First-principles data

We ran PET-MAD-S 1.6+D3(BJ) (machine-learned potential) on SnCdAg2Te4 in I-42m and found that its unit cell volume (Z = 2) is 534.1 Å³. We ran r²SCAN on Sn2MgBeP4 in I-42m and found that its unit cell volume (Z = 2) is 355.8 Å³. We ran GGA-PBEsol on rubidium iodate in R3m and found that its unit cell volume (hexagonal axes) is 269.9 Å³ and its number of atoms in the cell is 15. We ran PBE+D3(BJ) on IrTaS4 in Pmn2_1 and found that its unit cell volume is 446.5 Å³, its number of formula units Z is 4 and its volume per atom is 18.60 Å³. When CrC6O6 in Pnma is calculated with B3LYP (remark: it relaxed far from the starting structure), the unit cell volume (Z = 4) is 1627 Å³ and the volume per atom is 31.29 Å³. We ran HSE on GaAl2InP3Sb in Imm2 and found that its unit cell volume is 758.8 Å³, its number of formula units Z is 4 and its volume per atom is 23.71 Å³. When HfSnSiO6 in P2 is calculated with MACE-MPA-0 (machine-learned potential), the unit cell volume (9 atoms) is 182.0 Å³. When ordered Sr0.5Ca0.5PbS2 in Imma is calculated with r²SCAN, the unit cell volume is 839.1 Å³ and the number of atoms in the cell is 32. We ran PET-MAD-S 1.6 (machine-learned potential) on niobium pentoxide in C2/m and found that its unit cell volume (14 atoms) is 242.7 Å³. We ran r²SCAN on Ga2Te3 in Cc and found that its unit cell volume (20 atoms) is 646.4 Å³ and its volume per atom is 32.32 Å³. When PbHfBa2O6 in P4/mmm is calculated with r²SCAN, the unit cell volume (Z = 1) is 151.2 Å³. We ran GGA-PBEsol on Fe3MnCo2 in Cmmm (remark: doubtful) and found that its unit cell volume (12 atoms) is 123.9 Å³. We ran BLYP on LuPrSe3 in Cmcm and found that its unit cell volume is 562.0 Å³ and its number of formula units Z is 4. When BeLiBO3 in P2_1/c is calculated with PBE0, the unit cell volume (Z = 4) is 195.1 Å³. We ran r²SCAN on TiHf2O6 in P-3m1 and found that its unit cell volume (Z = 1) is 92.42 Å³. We ran GGA-PBEsol on ZnRbI3 in Cmc2_1 and found that its unit cell volume is 840.2 Å³ and its number of formula units Z is 4. We ran SevenNet-l3i5 (machine-learned potential) on Ga5Mn2 in P4/mbm and found that its unit cell volume (14 atoms) is 209.2 Å³. We ran r²SCAN+rVV10 on lead metasilicate in Cmcm and found that its unit cell volume is 220.5 Å³, its number of formula units Z is 4 and its volume per atom is 11.02 Å³. When AuBaSi in P6_3/mmc is calculated with r²SCAN, the unit cell volume (Z = 2) is 163.0 Å³. We ran r²SCAN on AlGa4N2As3 in R3m and found that its unit cell volume (hexagonal axes, 30 atoms) is 531.5 Å³. When AuAgMgCa in Cm is calculated with r²SCAN+D3(BJ), the unit cell volume is 171.2 Å³, the number of atoms in the cell is 8 and the volume per atom is 21.39 Å³. When VHf10Sb5 in I422 is calculated with GGA-PBE, the unit cell volume (32 atoms) is 682.9 Å³. We ran rev-vdW-DF2 on TiZrMg2 in P4mm and found that its unit cell volume is 83.94 Å³, its number of formula units Z is 1 and its volume per atom is 20.99 Å³. We ran PW91 on Sc9B3In2Sn in P-3m1 and found that its unit cell volume is 305.6 Å³ and its number of formula units Z is 1. When Bi3LiO4Br2 in Amm2 is calculated with optB86b-vdW, the unit cell volume is 380.4 Å³ and the number of formula units Z is 2. When In3PAs2 in P-3m1 is calculated with r²SCAN, the unit cell volume (6 atoms) is 133.3 Å³ and the volume per atom is 22.22 Å³. We ran r²SCAN+rVV10 on Sn3AlMn8Nb4 in Pm-3m and found that its unit cell volume (Z = 1) is 256.8 Å³. We ran rSCAN on Mg3Rh2Cu in P4/mmm and found that its unit cell volume (Z = 1) is 88.85 Å³. We ran GGA-PBE on GaBNP in P3m1 and found that its unit cell volume is 48.11 Å³, its number of atoms in the cell is 4 and its volume per atom is 12.03 Å³. When TbPbCsCl6 in P312 is calculated with r²SCAN+rVV10, the unit cell volume is 329.4 Å³ and the number of atoms in the cell is 9. We ran GGA-PBE on Mo2Hf4BN in P-3m1 and found that its unit cell volume is 128.4 Å³, its number of atoms in the cell is 8 and its volume per atom is 16.05 Å³. We ran r²SCAN on In9Fe2Sr in P6/mmm and found that its unit cell volume is 287.8 Å³, its number of formula units Z is 1 and its volume per atom is 23.98 Å³.